Simulation summary

indium nitride by GFN1-xTB (tight binding) => volume of the conventional unit cell (Z = 2) 69.66 Å³, volume per atom 17.42 Å³
hafnium titanium tungsten oxide Hf₄Ti₁₁WO₃₂ [No. 1] by HSE06 => volume of the conventional unit cell (Z = 1) 515.5 Å³
KSi2P3 [C2/c] by rVV10 => volume of the conventional unit cell (96 atoms) 2198 Å³
TiCuAl2 [P4/mmm] by r2SCAN => volume of the conventional unit cell (4 atoms) 57.76 Å³, volume per atom 14.44 Å³
Al₂InNAs₂ [No. 156] by r2SCAN+rVV10 => volume of the conventional unit cell 119.8 Å³, number of atoms in the cell 6
lanthanum zirconium tantalum oxide LaZrTaO₆ [No. 149] by r2SCAN+rVV10 => volume of the conventional unit cell 128.5 Å³, number of atoms in the cell 9
CaBi2SnO6 [R-3] by SevenNet-l3i5 (machine-learned potential) => volume of the conventional unit cell (hexagonal axes) 467.5 Å³, number of formula units Z 3
Sc-Pd-Ag compound ScPdAg [No. 107] by PBEsol => volume of the conventional unit cell 103.0 Å³, number of formula units Z 2, volume per atom 17.17 Å³
NbHf₃CN₃ [No. 25] by PBEsol => volume of the conventional unit cell 91.01 Å³, number of atoms in the cell 8
Au-In-Sn compound Au₄In₅Sn₃ [No. 121] by r2SCAN => volume of the conventional unit cell 581.7 Å³, number of atoms in the cell 24, volume per atom 24.24 Å³
Ta-Mo compound TaMo₅ [No. 10] by CHGNet 0.3.0 (machine-learned potential) => volume of the conventional unit cell 97.43 Å³, number of atoms in the cell 6, volume per atom 16.24 Å³
Ga₂CdGeAs₄ [No. 121] by r2SCAN => volume of the conventional unit cell 383.5 Å³, number of atoms in the cell 16, volume per atom 23.97 Å³